{"compound": "K2MnH5", "space_group": "P4/mmm", "method": "r2SCAN", "distance to the next valence band of its spin [eV]": 2.93}